Cd2AsI (space group I-42d) by SevenNet-0 (machine-learned potential) -> lowest optical phonon at the zone centre (negative if imaginary) 13.20 cm⁻¹
YNi2Al3 (space group P6/mmm) by r2SCAN meta-GGA -> width of hyperbolic range 0.00 eV, mean interband ε2 from 800 to 2500 nm 39
Ba6RhAs2Br3 (space group C2/m) by r2SCAN+rVV10 -> calculated band gap 1.76 eV
Er2MoO6 (space group C2/c, monoclinic) by r2SCAN meta-GGA (remark: 4f levels left out) -> energy above hull 0.0 meV/atom, density 7.87 g/cm³
Ti8NbVCo2 (space group I4/mmm, tetragonal), (001)-plane biaxial strain: +3% by DFT (PBEsol) -> volume 15.2 Å³ per atom
Mg2HfZr3N6 (space group C2/m, monoclinic) by r2SCAN meta-GGA -> states at Fermi level with spin-orbit coupling 0.23 per eV per atom, cohesive energy with spin-orbit coupling 6.30 eV/atom
Ca2Zn (space group I4/mcm, tetragonal) by r2SCAN meta-GGA -> shear modulus 13.6 GPa, Young's modulus 35.1 GPa, Poisson ratio 0.29, density 2.60 g/cm³, hydrostatic bulk modulus 27.9 GPa, universal anisotropy index 0.12
ferroelectric orthorhombic hafnium dioxide, Na_{Hf} by r2SCAN with HSE06 band edges (remark: further charges may be stable) -> zero phonon line (electron capture at charge -2) 4.60 eV, relaxation energy (electron capture at charge -2) 1.33 eV, mean phonon energy (electron capture at charge -2) 53 meV, lower bound on the Huang Rhys factor (electron capture at charge -2) 25.0, classical barrier to nonradiative capture (electron capture at charge -2) 2.02 eV, emission peak if radiative (electron capture at charge -2) 3.28 eV
Rb2ZnSnSe4 (space group I-42m, tetragonal) by r2SCAN+rVV10 -> energy of formation -1.01 eV per atom
CaAcAgTe3 (space group P21/m, monoclinic), Ac_{Ca}, at the allowed chemical potentials that minimize its formation energy by r2SCAN+rVV10 with HSE06 band edges -> formation energy with Fermi level at valence band top (charge +1) -0.45 eV, formation energy with Fermi level at valence band top (charge 0) 1.00 eV
Ti3Si (space group Cmcm) by r2SCAN meta-GGA (remark: metallic, and in good metals electrons carry most of the heat) -> bulk over shear modulus 2.25, longitudinal sound speed 6.92 km/s, transverse sound speed 3.66 km/s, mean sound speed 4.09 km/s, Debye temperature 487 K, minimum lattice thermal conductivity 1.3 W/(m K)
TiSn4O10 (space group P-1, triclinic) by r2SCAN meta-GGA -> highest polar longitudinal frequency 770 cm-1
WMoSi4 (space group C2/m, monoclinic) by r2SCAN meta-GGA -> interband ε2 (3 eV) 25, interband ε2 (5 eV) 25
BaTa6O16 (space group Amm2, orthorhombic), electrons as charge carriers by r2SCAN with spin–orbit coupling -> Seebeck coefficient at 600 K (doping 1e+18 per cm³) -646 μV/K, Seebeck coefficient at 600 K (doping 1e+19 per cm³) -448 μV/K, Seebeck coefficient at 600 K (doping 1e+20 per cm³) -254 μV/K, Seebeck coefficient at 600 K (doping 1e+21 per cm³) -86 μV/K
Ag2MgSiSe4 (space group I-42m) by Meep, on r2SCAN+rVV10 with the gap of HSE06 -> wire-grid extinction ratio at 193 nm 35.5 dB, wire-grid transmittance at 193 nm 25 %
Hf4Rh7Ge6 (space group Im-3m) by r2SCAN meta-GGA -> field gradient Vzz (Hf) 42.1 ×10²¹ V/m², field gradient's asymmetry (Hf) 0.00, quadrupole coupling size (Hf) 3432 MHz, highest NQR line (Hf) 736 MHz, field gradient Vzz (Ge) 2.39 ×10²¹ V/m², field gradient's asymmetry (Ge) 0.00
tungsten(V) fluoride (space group C2/c, monoclinic) by r2SCAN+U+rVV10 -> elastic constant (C44) 2.7 GPa, elastic constant (C55) 22.1 GPa, elastic constant (C66) 11.4 GPa, elastic constant (C15) 4.0 GPa, elastic constant (C25) 0.5 GPa, elastic constant (C35) 21.8 GPa
Ti3W (111) surface (space group Fm-3m, cubic), top layer Ti, then Ti and W by r2SCAN meta-GGA -> work function 3.52 eV
Sr2Pt2Sn (space group Immm, orthorhombic), 119Sn Mössbauer parameters by r2SCAN meta-GGA -> isomer shift against CaSnO3 or SnO2 (Sn) 1.71 mm/s, quadrupole splitting (Sn) -0.30 mm/s, field gradient Vzz (Sn) 3.67 ×10²¹ V/m², field gradient's asymmetry (Sn) 0.06
NaSr3Be3(BO3)3F4 (space group R3m, rhombohedral) by r2SCAN meta-GGA (remark: without LO-TO splitting) -> top optical phonon 1346 cm⁻¹
Ag9In4 (space group P-43m, cubic) by r2SCAN meta-GGA -> reflectance (450 nm) 73 %, reflectance (550 nm) 78 %, reflectance (633 nm) 79 %, reflectance (650 nm) 80 %
Na (100) [Im-3m]/Ni3Se2 (10-11) [R32] by r2SCAN+rVV10 -> work of separation 1.19 J/m², shortest distance across 2.66 Å, contact potential -1.96 eV
Ta4ZrNbW2Co4 (space group Amm2, orthorhombic), (001)-plane biaxial strain: -0.75% by r2SCAN+SOC -> calculated band gap 0.00 eV
CdZn3Se3Te (space group R3m, rhombohedral) by DFT (PBEsol) -> lowest optical phonon at the zone centre (negative if imaginary) 30.45 cm⁻¹